Simulation summary

crystal  symmetry  case  experimental value  functional  remark  conduction-band effective mass [m0]
InP  -  applied [001]–[110] shear of +6.75%  unstrained InP (F-43m): electron mass = 0.077 m_e (at Γ)  GLLB-SC  -  0.07
AuBS2  P21  -  -  DFT (PBEsol)  doubtful  0.69
K2CdSiTe4  No. 121  -  -  DFT (r2SCAN)  -  0.37
Sr12Bi4PN3  No. 229  -  -  r2SCAN+rVV10  -  0.31
orthoferrite YFeO3  -  -  -  r2SCAN+U  -  4.00
Ca4AsS2Cl  No. 139  -  -  DFT (PBEsol)  doubtful  0.40
HgZn2SeTe2  No. 44  -  -  WC  doubtful: the gap is so narrow that the bands may be inverted  0.03
K3ReClF6  No. 127  -  -  DFT (r2SCAN)  -  23.00